First-principles data

Task: estimate the r2SCAN+rVV10 result for BiF5 (I4/m).
Answer: total magnetic moment 0.00 μB per formula unit

Q: What does r2SCAN meta-GGA give for MgFeIr (P4/nmm) (remark: the magnetic order is undecided)?
A: The net magnetisation per formula unit is 3.47 μ_B.

Q: What does r2SCAN meta-GGA give for Ba₃ScInN₄ (C2/c)?
A: The total magnetic moment is 0.00 μB per formula unit.

Task: estimate the r2SCAN meta-GGA result for K₃Pd₂O₄ (Cmcm) (remark: the magnetic order is undecided).
Answer: total magnetic moment per formula unit 1.00 μB

Task: estimate the r2SCAN meta-GGA result for LiMgZnBeScSe₅ (Pm).
Answer: net magnetic moment 0.00 μB/formula unit

Q: What does PBE+U give for La₄CuFeO₈ (Cmmm) (remark: another spin order may be lower)?
A: The total spin moment is 4.77 μB per formula unit.

Q: What does r2SCAN meta-GGA give for YMnPd₆ (P4/mmm)?
A: The magnetic moment is 0.00 μB/formula unit.

Q: What does DFT-LDA give for CoCu (P63/mmc) (remark: another spin order may be lower)?
A: The total magnetic moment is 1.53 μB per formula unit.

Q: What does r2SCAN meta-GGA give for BaGe₂NbN₅ (P6̄2c)?
A: The total magnetization is 0.00 μB per formula unit.

Q: What does r2SCAN meta-GGA give for Na₃CrTi₂S₆ (C2/m)?
A: The magnetic moment is 1.00 μB/formula unit.

Q: What does DFT-LDA give for Ti₄Cu₅Ni (P4/mmm) (remark: doubtful)?
A: The total magnetic moment is 0.04 μB per formula unit.

Q: What does DFT (PBE) give for MoNi₈ (P3̄1m)?
A: The total magnetization is 0.00 μB per formula unit.

Task: estimate the r2SCAN meta-GGA result for Mn3RuN (Pm-3m).
Answer: net moment per formula unit 0.00 μB

Q: What does r2SCAN meta-GGA give for CoIn (P6/mmm)?
A: The total magnetic moment per formula unit is 1.6 μB.

Task: estimate the r2SCAN+rVV10 result for MgCdSe₄ (P2₁/c).
Answer: magnetic moment 0.00 μB per formula unit

Q: What does DD-RSH-CAM give for OsCuC₅N₆O (I4mm) (remark: another spin order may be lower)?
A: The magnetic moment per formula unit is 1.00 μB.

Task: estimate the DFT (PBEsol) result for Sc₆NpO₁₂ (R3̄) (remark: the magnetic order is undecided).
Answer: total magnetic moment 1.00 μB/formula unit

Q: What does r2SCAN meta-GGA give for TaWCoNiB₂ (Pmn2₁)?
A: The magnetic moment per formula unit is 0.00 μB.

Task: estimate the r2SCAN+rVV10 result for Ba₃SiF (C2/m).
Answer: magnetic moment 0.93 μB per formula unit

Q: What does DFT (PBE) give for Fe₅Co₄Pd (P4/mmm) (remark: another spin order may be lower)?
A: The magnetic moment is 21.23 μB per formula unit.

Q: What does r2SCAN meta-GGA give for SrRu2SiBi2 (P1) (remark: the magnetic order is undecided)?
A: The total spin moment is 0.05 μB per formula unit.

Q: What does HSE06 hybrid DFT give for Ni₅Li (P4/mmm) (remark: another spin order may be lower)?
A: The total spin moment is 3.74 μB per formula unit.

Task: estimate the DFT (PBEsol) result for Na₂CoS₂ (Ibam) (remark: other calculations of this phase find no net moment).
Answer: net moment per formula unit 2.94 μB

Task: estimate the r2SCAN meta-GGA result for BiSb₃ (R3̄m).
Answer: total magnetic moment 0.00 μB per formula unit

Task: estimate the r2SCAN+rVV10 result for Cd₄MnTe₅ (I4̄).
Answer: magnetic moment 0.00 μB per formula unit

Task: estimate the r2SCAN meta-GGA result for Ba₂Pd (Pnma).
Answer: net moment per formula unit 0.00 μB

Q: What does r2SCAN+rVV10 give for BaNiO2 (Cmcm)?
A: The magnetic moment per formula unit is 0.00 μB.

Q: What does r2SCAN meta-GGA give for OsZn₃ (P6₃/mmc)?
A: The magnetic moment per formula unit is 0.00 μB.

Q: What does r2SCAN+rVV10 give for 2M-WS₂?
A: The total magnetic moment is 0.00 μB per formula unit.

Q: What does DFT-LDA give for orthorhombic Ni₂Ge?
A: The total spin moment per formula unit is 0.00 μB.

Task: estimate the DFT (PBE) result for Ti₂CP (P6₃/mmc).
Answer: magnetic moment 0.00 μB/formula unit

Task: estimate the DFT (PBE) result for UPTe (I4/mmm).
Answer: total magnetic moment per formula unit 0.00 μB